DFT results

| crystal | space group | method | result |
|---|---|---|---|
| KCuCl2 | R-3m | DFT-r2SCAN | conventional cell volume (hexagonal axes) 424.1 Å³; number of formula units Z 3 |
| VCu3 | Pm-3m | r2SCAN+rVV10 | unit cell volume 49.72 Å³; number of atoms in the cell 4; volume per atom 12.43 Å³ |
| rock salt LaAs | Fm-3m | DFT-PBE | cell volume V 239.4 Å³; number of formula units Z 4 |
| CuHgTeI | R3m | r2SCAN+rVV10 | cell volume (hexagonal axes, Z = 3) 378.0 Å³ |
| Ni2CuAl3 | Cmmm | MS1 | conventional cell volume (Z = 2) 145.1 Å³ |
| ZrAgGa2 | P4/mmm | r2SCAN+SOC | cell volume V 69.99 Å³; number of atoms in the cell 4 |
| CaCo2(P2O7)2 | P1 | r2SCAN+U | unit cell volume 248.4 Å³; number of atoms in the cell 21 |
| TaNbPd3 | Cmcm | PET-OMAD-S (machine-learned potential) | conventional cell volume 310.6 Å³; number of atoms in the cell 20 |
| TaVCo3Cu | R3m | DFT-PBEsol | volume of the unit cell (hexagonal axes, 18 atoms) 213.9 Å³ |
| BaSrCu2As2 | P-3m1 | DFT-r2SCAN | cell volume 142.0 Å³; number of formula units Z 1; volume per atom 23.67 Å³ |
| MgTiMoO6 | P312 | DFT-r2SCAN | unit cell volume 98.19 Å³; number of formula units Z 1 |
| MgZn2Te3 | Cc | vdW-DF3-opt2 | conventional cell volume (24 atoms) 728.2 Å³ |